compound  symmetry  method  remark  total magnetic moment per atom [μ_B/atom]
Sr₂ZnTeO₆  C2/m, no. 12  r²SCAN  -  0.0
NbMnB₄  Pbam, no. 55  r²SCAN  -  0.0
NbRu  P4/mmm  r²SCAN  -  0.2
BaNiF4  Cmc21  r2SCAN+rVV10  in its own antiferromagnetic order  0.0
VSSe  P6₃mc, no. 186  HSE06+D3(BJ)  -  0.3
AgFeI₄  I-4, no. 82  AM05  not the ground state  0.8
K2CdGeSe2S2  Fmm2  r2SCANh  -  0.0
Fe₂Rh₃Cu  P-3m1, no. 164  r²SCAN  -  1.6
Ru4C  P-3m1  r²SCAN  -  0.0
Sc₂CoPt  P4/mmm, no. 123  r²SCAN  -  0.2
Ba8NiPd2  C2/m  r2SCAN+rVV10  -  0.0
KLiMn₂F₆  R3, no. 146  r2SCAN+U  -  0.0